Compound  Symmetry  Theory  Result
Nb5GaSn2  No. 140  r2SCAN  unit cell volume 587.2 Å³; number of atoms in the cell 32
Hg2SeS  P1  LDA  unit cell volume 276.7 Å³; number of formula units Z 3
BaLi2S2  No. 164  PBE  unit cell volume 114.0 Å³; number of atoms in the cell 5; volume per atom 22.80 Å³
CdBeTiPb2  P4/nmm  PET-OMat-S (machine-learned potential)  unit cell volume 242.3 Å³; number of atoms in the cell 10
HfTe  No. 62  r2SCAN  unit cell volume 191.4 Å³; number of atoms in the cell 8; volume per atom 23.93 Å³
BaSr2O3  P-3m1  rigid-ion Morse (force field)  unit cell volume (Z = 1) 109.1 Å³; volume per atom 18.19 Å³
CdZnO2  R-3m  PBEsol  unit cell volume (hexagonal axes) 269.8 Å³; number of formula units Z 6; volume per atom 11.24 Å³
Mn2Co4SnPb  No. 123  r²SCAN+rVV10  unit cell volume (Z = 1) 107.4 Å³
Sn3S2Se4  No. 156  rev-vdW-DF2  unit cell volume (Z = 1) 226.5 Å³
MgBe2N2  No. 164  vdW-DF2  unit cell volume 39.39 Å³; number of atoms in the cell 5
Cd6S3SeTe2  P3m1  Stillinger-Weber (force field)  unit cell volume 337.3 Å³; number of formula units Z 1; volume per atom 28.11 Å³
Ba4Bi2O  No. 107  r2SCAN  unit cell volume 530.2 Å³; number of formula units Z 2
ScGaCo2  No. 139  HSE06  unit cell volume 102.8 Å³; number of atoms in the cell 8
Zn2SSe  P3m1  PBE  unit cell volume (16 atoms) 351.9 Å³
ordered W0.5Mo0.5N  No. 156  SevenNet-l3i5 (machine-learned potential)  unit cell volume (8 atoms) 82.90 Å³
LaGa2Al2  No. 139  r2SCAN  unit cell volume (10 atoms) 202.7 Å³
Hf2Zr2Co2In5  No. 55  r2SCAN  unit cell volume (22 atoms) 437.4 Å³
ordered Ta0.5Nb0.5C  No. 187  PBEsol  unit cell volume (4 atoms) 45.36 Å³; volume per atom 11.34 Å³
Ag  Fm-3m  LDA  unit cell volume 64.15 Å³; number of atoms in the cell 4; volume per atom 16.04 Å³
Au4Al5Ga3  No. 111  PET-OMat-S (machine-learned potential)  unit cell volume 227.5 Å³; number of formula units Z 1
RbAu5  P6/mmm  PBE  unit cell volume (6 atoms) 136.2 Å³
Cd2Hg3S2Te3  Cm  Stillinger-Weber (force field)  unit cell volume 598.9 Å³; number of formula units Z 2
cubic Y2O3  No. 206  r²SCANh  unit cell volume 1189 Å³; number of formula units Z 16
ZrAuIn  No. 186  PET-OMat-S (machine-learned potential)  unit cell volume (Z = 2) 127.3 Å³